Calculated properties

crystal	space group	functional	result
Ta3Ru	Pm-3n, no. 223	GGA-PBEsol	unit cell volume 133.1 Å³; number of atoms in the cell 8
magnesium orthostannate (Mg2SnO4)	Cmc21, no. 36	rigid-ion Morse (force field)	conventional cell volume 302.0 Å³; number of atoms in the cell 28
La2N3	I-43d, no. 220	r²SCAN	volume of the conventional unit cell (Z = 8) 601.6 Å³
Na2BaHgSb2	P3m1	r²SCAN	volume of the conventional unit cell 179.9 Å³; number of atoms in the cell 6
Y2PdGa7	P4mm, no. 99	r²SCAN	unit cell volume (Z = 1) 188.2 Å³
BaRhAsO6	P312, no. 149	HISS	conventional cell volume 125.3 Å³; number of formula units Z 1
AuAg2	Immm, no. 71	TM	unit-cell volume (Z = 2) 101.1 Å³; volume per atom 16.85 Å³
Fe4Ni	I4/m, no. 87	OFR2	volume of the unit cell 112.6 Å³; number of formula units Z 2
Fe3MgSn2	P6/mmm, no. 191	MACE-MPA-0 (machine-learned potential)	volume of the conventional unit cell (Z = 1) 107.4 Å³
tin(II) oxide (SnO)	Pmn21, no. 31	r2SCAN+rVV10	volume of the conventional unit cell (4 atoms) 76.08 Å³
Co2AgInAs7	P21/m, no. 11	GGA-PBE	unit cell volume (22 atoms) 451.4 Å³; volume per atom 20.52 Å³
Sc2CrO6	C222, no. 21	r²SCAN	cell volume (Z = 2) 283.9 Å³
ZnBeO2	P42/mmc, no. 131	r2SCAN+rVV10	volume of the unit cell 84.24 Å³; number of formula units Z 2
Ag2CdGeSe4	I-4, no. 82	MS-PBEl	unit cell volume 430.7 Å³; number of formula units Z 2
TaNb2Au	Ama2	r²SCAN	unit cell volume 283.7 Å³; number of formula units Z 4
HgZnSn2Bi4	I-4, no. 82	HSEsol	unit-cell volume 563.1 Å³; number of formula units Z 2; volume per atom 35.19 Å³
Y2Cu2MgS5	C2/m, no. 12	r2SCAN+rVV10	conventional cell volume (Z = 2) 365.4 Å³
Ga4Al3As7	R3m, no. 160	PET-OMat-S (machine-learned potential)	cell volume V (hexagonal axes, 42 atoms) 995.0 Å³
CrPd4Au	Pmmm, no. 47	HSE	unit-cell volume (Z = 1) 93.17 Å³
CrCo8	I4/mmm	r²SCAN	unit cell volume 196.2 Å³; number of atoms in the cell 18
AgSnTeSe	R3m	GGA-PBE	unit-cell volume (hexagonal axes, 12 atoms) 309.0 Å³
LaYMg2	P4/mmm, no. 123	r²SCAN	volume of the unit cell 117.8 Å³; number of formula units Z 1
C12H8AuN5O3	C2, no. 5	rVV10	unit cell volume 657.0 Å³; number of formula units Z 2
Y2IrIn8	P4/mmm, no. 123	r²SCAN	conventional cell volume 258.6 Å³; number of formula units Z 1